W2NdRbO8 (C2/c); r²SCAN; heat capacity per unit mass at constant volume and 298 K: 0.313 kJ/(kg K)
OsAc2NaO6 (P21/c); r²SCAN; enthalpy of formation: -2.65 eV atom⁻¹